Computed values

## CuIn31P31I in R3m
r2SCAN+rVV10 results
unit cell volume (hexagonal axes, Z = 3): 4908 Å³

## NbIrSi in F-43m, #216
DFT (PBEsol) results
volume of the conventional unit cell: 204.4 Å³
number of atoms in the cell: 12

## Ga3BiTe2 in I4/mmm, #139
r2SCAN meta-GGA results
unit cell volume (12 atoms): 306.5 Å³

## Pt2AgCd in I4/mmm, #139
r2SCAN meta-GGA results
conventional cell volume (8 atoms): 132.3 Å³

## GST225 in Cm, #8
DFT (PBEsol) results
volume of the unit cell (18 atoms): 534.5 Å³

## cubic thallous bromide in Pm-3m, #221
PET-OMAD-S (machine-learned potential) results
volume of the conventional unit cell (Z = 1): 59.94 Å³

## calcite-type AlBO3 in R-3c
r2SCAN meta-GGA results
volume of the unit cell (hexagonal axes, 30 atoms): 237.0 Å³

## AlIn2GaO6 in R3, #146
DFT (PBE) results
unit cell volume (hexagonal axes, 30 atoms): 331.2 Å³

## La8Sb5As in I-4, #82
r2SCAN+rVV10 results
volume of the unit cell: 883.7 Å³
number of formula units Z: 2

## Ca2Li2STeF2 in P4mm
rev-vdW-DF2 results
unit cell volume (Z = 1): 140.9 Å³
volume per atom: 17.61 Å³

## YAs3O9 in Cc, #9
r2SCAN meta-GGA results
unit-cell volume: 845.5 Å³
number of formula units Z: 4

## Ir4In3GeB2 in C2
r2SCAN meta-GGA results
cell volume V: 310.0 Å³
number of atoms in the cell: 20
volume per atom: 15.50 Å³

## SrNi3B2 in P6/mmm, #191
r2SCAN meta-GGA results
cell volume (Z = 1): 69.42 Å³

## tetragonal platinous sulfide
PET-OMat (a learned potential that was trained on PBE), at its own relaxed structure and not DFT's results
cell volume (Z = 2): 76.08 Å³
volume per atom: 19.02 Å³

## Pd13Ni2 in P-1
DFT (PBEsol) results
unit-cell volume (15 atoms): 211.6 Å³
volume per atom: 14.11 Å³

## MgZnO2 in P3m1, #156
DFT (PBEsol) results
cell volume V: 47.31 Å³
number of atoms in the cell: 4